crystal; symmetry; functional; result
ordered MgIn0.5Ga0.5; P4/mmm, No. 123; r2SCAN; "electrons per atom (filled shells, In 5s) 1.4; band centre from the Fermi level (filled shells, In 5s) -5.48 eV; electrons per atom (filled shells, In 5p) 2.7; band centre from the Fermi level (filled shells, In 5p) -3.09 eV; electrons per atom (filled shells, Ga 4s) 1.5; band centre from the Fermi level (filled shells, Ga 4s) -5.94 eV"
AcCs3F7; Cm, No. 8; r2SCAN; "electrons per atom (filled shells, F 2p) 5.6; band centre from the valence band top (filled shells, F 2p) -1.06 eV"
PrFe4Sb12; Im-3; r2SCAN; "electrons per atom (filled shells, Pr 5d) 2.3; band centre from the Fermi level (filled shells, Pr 5d) -3.15 eV; electrons per atom (filled shells, Fe 3d) 7.1; band centre from the Fermi level (filled shells, Fe 3d) -1.75 eV; electrons per atom (filled shells, Sb 5s) 1.7; band centre from the Fermi level (filled shells, Sb 5s) -9.44 eV"
Al12Zn3Pd; P4/mmm, No. 123; r2SCAN; "electrons per atom (filled shells, Pd 4d) 9.3; band centre from the Fermi level (filled shells, Pd 4d) -4.31 eV; electrons per atom (filled shells, Zn 3d) 9.9; band centre from the Fermi level (filled shells, Zn 3d) -7.97 eV; electrons per atom (filled shells, Al 3p) 2.3; band centre from the Fermi level (filled shells, Al 3p) -4.61 eV"
Ti5Zn2Ga5; C2/m; r2SCAN; "electrons per atom (filled shells, Ga 4p) 2.7; band centre from the Fermi level (filled shells, Ga 4p) -3.15 eV"
β-Cu2As2O7; -; r²SCAN+U; "electrons per atom (filled shells, Cu 3d) 9.2; band centre from the valence band top (filled shells, Cu 3d) -2.90 eV; electrons per atom (filled shells, As 4s) 0.5; band centre from the valence band top (filled shells, As 4s) -9.04 eV; electrons per atom (filled shells, As 4p) 1.2; band centre from the valence band top (filled shells, As 4p) -5.09 eV"
BiSbS3; Pnma, No. 62; r²SCAN+rVV10; "electrons per atom (filled shells, S 3p) 4.6; band centre from the valence band top (filled shells, S 3p) -2.43 eV"
TaCrCuS4; Imma, No. 74; r2SCAN; "electrons per atom (filled shells, Cu 3d) 9.7; band centre from the Fermi level (filled shells, Cu 3d) -2.83 eV; electrons per atom (filled shells, Cr 3d) 4.7; band centre from the Fermi level (filled shells, Cr 3d) -3.19 eV; electrons per atom (filled shells, Ta 5d) 3.7; electrons per atom (filled shells, S 3p) 4.7"
ZrBi3Rb3S8; R-3m, No. 166; r²SCAN+rVV10; "electrons per atom (filled shells, S 3p) 4.8; band centre from the valence band top (filled shells, S 3p) -1.93 eV"
Mn7Hf2; C2, No. 5; r2SCAN; "electrons per atom (filled shells, Hf 5d) 3.3; band centre from the Fermi level (filled shells, Hf 5d) -2.15 eV; electrons per atom (filled shells, Mn 3d) 5.6; band centre from the Fermi level (filled shells, Mn 3d) -3.08 eV"
FrH5I2O6F4; P21/c, No. 14; r2SCAN; "electrons per atom (filled shells, H 1s) 0.4; band centre from the valence band top (filled shells, H 1s) -7.27 eV; electrons per atom (filled shells, I 5p) 2.1; band centre from the valence band top (filled shells, I 5p) -4.88 eV; electrons per atom (filled shells, O 2p) 4.9; band centre from the valence band top (filled shells, O 2p) -2.65 eV"
Au2Sr6O; P21/c, No. 14; r2SCAN; "electrons per atom (filled shells, Au 5d) 9.9; band centre from the Fermi level (filled shells, Au 5d) -4.73 eV; electrons per atom (filled shells, O 2p) 5.4; band centre from the Fermi level (filled shells, O 2p) -4.24 eV"
AgPd6V; P4/mmm, No. 123; r2SCAN; "electrons per atom (filled shells, V 3d) 3.6; band centre from the Fermi level (filled shells, V 3d) -2.08 eV; electrons per atom (filled shells, Pd 4d) 9.3; band centre from the Fermi level (filled shells, Pd 4d) -2.70 eV; electrons per atom (filled shells, Ag 4d) 9.8; band centre from the Fermi level (filled shells, Ag 4d) -4.24 eV"
ZnCuNa2F6; P21/c, No. 14; r²SCAN+U; "electrons per atom (filled shells, Cu 3d) 9.1; band centre from the valence band top (filled shells, Cu 3d) -3.41 eV; electrons per atom (filled shells, Zn 3d) 10; band centre from the valence band top (filled shells, Zn 3d) -3.80 eV; electrons per atom (filled shells, F 2p) 5.8; band centre from the valence band top (filled shells, F 2p) -3.38 eV"
K2Ga2As2O7; P-3m1; r2SCAN; "electrons per atom (filled shells, K 3p) 6.0; band centre from the valence band top (filled shells, K 3p) -11.79 eV; electrons per atom (filled shells, Ga 4s) 0.5; band centre from the valence band top (filled shells, Ga 4s) -5.98 eV; electrons per atom (filled shells, Ga 4p) 0.8; band centre from the valence band top (filled shells, Ga 4p) -3.43 eV"
K2PtCl6; I4/m; r²SCAN+rVV10; "electrons per atom (filled shells, K 3p) 6.0; band centre from the valence band top (filled shells, K 3p) -11.55 eV; electrons per atom (filled shells, Pt 5d) 8.0; band centre from the valence band top (filled shells, Pt 5d) -3.31 eV; electrons per atom (filled shells, Cl 3p) 5.4; band centre from the valence band top (filled shells, Cl 3p) -1.76 eV"
Sc2CeLi2Se6; C2/m, No. 12; r2SCAN; "electrons per atom (filled shells, Ce 5d) 2.2; electrons per atom (filled shells, Ce 4f) 1.0; band centre from the valence band top (filled shells, Ce 4f) -0.70 eV; electrons per atom (filled shells, Sc 3d) 1.6; electrons per atom (filled shells, Se 4p) 4.7; band centre from the valence band top (filled shells, Se 4p) -1.73 eV"
GaMnTi2; P4/mmm, No. 123; r2SCAN; "electrons per atom (filled shells, Ga 4p) 2.6; band centre from the Fermi level (filled shells, Ga 4p) -3.17 eV"
L12 Zn3Ti; Pm-3m, No. 221; r2SCAN; "electrons per atom (filled shells, Ti 3d) 3.5; band centre from the Fermi level (filled shells, Ti 3d) -1.39 eV; electrons per atom (filled shells, Zn 3d) 10; band centre from the Fermi level (filled shells, Zn 3d) -7.39 eV"
La2RhGa2; C2/m; r2SCAN; "electrons per atom (filled shells, La 5d) 2.2; band centre from the Fermi level (filled shells, La 5d) -1.92 eV; electrons per atom (filled shells, La 4f) 0.2; band centre from the Fermi level (filled shells, La 4f) -1.40 eV; electrons per atom (filled shells, Rh 4d) 8.3; band centre from the Fermi level (filled shells, Rh 4d) -2.46 eV"
Sc2SbTe; R3m, No. 160; r²SCAN+rVV10; "electrons per atom (filled shells, Te 5s) 1.7; band centre from the Fermi level (filled shells, Te 5s) -12.29 eV; electrons per atom (filled shells, Te 5p) 4.7; band centre from the Fermi level (filled shells, Te 5p) -3.93 eV"
BaCoRuAs2; I-4m2; r2SCAN; "electrons per atom (filled shells, As 4s) 1.7; band centre from the Fermi level (filled shells, As 4s) -11.88 eV; electrons per atom (filled shells, As 4p) 3.9; band centre from the Fermi level (filled shells, As 4p) -4.16 eV"
GaTiNi2; P63/mmc, No. 194; r2SCAN; "electrons per atom (filled shells, Ga 4p) 2.7; band centre from the Fermi level (filled shells, Ga 4p) -3.30 eV"
UBaKS4; I4mm, No. 107; r²SCAN+rVV10; "electrons per atom (filled shells, K 3p) 6.0; band centre from the valence band top (filled shells, K 3p) -13.21 eV; electrons per atom (filled shells, Ba 5p) 6.0; band centre from the valence band top (filled shells, Ba 5p) -12.80 eV; electrons per atom (filled shells, U 6d) 2.8; electrons per atom (filled shells, U 5f) 2.9"
BaGaAs; C2/m; r²SCAN+rVV10; "electrons per atom (filled shells, Ba 5p) 6.0; band centre from the Fermi level (filled shells, Ba 5p) -14.12 eV; electrons per atom (filled shells, Ga 4s) 1.2; band centre from the Fermi level (filled shells, Ga 4s) -6.99 eV; electrons per atom (filled shells, Ga 4p) 2.3; electrons per atom (filled shells, As 4s) 1.6"
CrZn2F6; P21/c, No. 14; r²SCAN+U; "electrons per atom (filled shells, Zn 3d) 10; band centre from the valence band top (filled shells, Zn 3d) -6.66 eV; electrons per atom (filled shells, Cr 3d) 4.3; band centre from the valence band top (filled shells, Cr 3d) -1.80 eV; electrons per atom (filled shells, F 2p) 5.7; band centre from the valence band top (filled shells, F 2p) -6.43 eV"
AlCu; P21/m, No. 11; r2SCAN; "electrons per atom (filled shells, Cu 3d) 9.7; band centre from the Fermi level (filled shells, Cu 3d) -3.89 eV; electrons per atom (filled shells, Al 3p) 2.4; band centre from the Fermi level (filled shells, Al 3p) -4.26 eV"
Zn3AuNa2; R-3m, No. 166; r2SCAN; "electrons per atom (filled shells, Au 5d) 9.8; band centre from the Fermi level (filled shells, Au 5d) -4.87 eV; electrons per atom (filled shells, Zn 3d) 10; band centre from the Fermi level (filled shells, Zn 3d) -7.63 eV"
NbAgRb2O4; I-4, No. 82; r2SCAN; "electrons per atom (filled shells, O 2p) 5.0; band centre from the valence band top (filled shells, O 2p) -2.71 eV"
Nb4TiS8; P63/mmc, No. 194; r2SCAN; "electrons per atom (filled shells, Ti 3d) 2.7; band centre from the Fermi level (filled shells, Ti 3d) -3.40 eV; electrons per atom (filled shells, Nb 4d) 4.2; electrons per atom (filled shells, S 3p) 4.4; band centre from the Fermi level (filled shells, S 3p) -4.04 eV"
BiAuO2; R-3m; r2SCAN; "electrons per atom (filled shells, Bi 6s) 1.8; band centre from the valence band top (filled shells, Bi 6s) -9.27 eV; electrons per atom (filled shells, Bi 6p) 1.3; band centre from the valence band top (filled shells, Bi 6p) -4.73 eV; electrons per atom (filled shells, Au 5d) 9.5; band centre from the valence band top (filled shells, Au 5d) -2.55 eV"
PdTl2Br3F; Amm2, No. 38; r²SCAN+rVV10; "electrons per atom (filled shells, Tl 6s) 1.9; band centre from the valence band top (filled shells, Tl 6s) -3.83 eV; electrons per atom (filled shells, Tl 6p) 0.6; band centre from the valence band top (filled shells, Tl 6p) -3.09 eV; electrons per atom (filled shells, Pd 4d) 8.8; band centre from the valence band top (filled shells, Pd 4d) -2.04 eV"